Task: estimate the r²SCAN+rVV10 result for the (001) surface of CaSb2F8 (C2/m) (ending in Sb over F, from the bulk band edges).
Answer: surface IP 6.98 eV